Crystal & Space group & System & Theory & Result \\
\hline
Hf3NbN4 & Pmmm & - & PBEsol+DMFT & largest screened d-shell local moment in the paramagnetic phase 0.115 μB; maximum instantaneous local moment of a d shell 1.611 μB; mass enhancement m*/m 1.060 \\
PdAg4Sn & - & (100) film, about 9 Å thick (on the ordered crystal's own axes), with Ni for the outermost Ag & HSE & computed energy gap 0.0 eV \\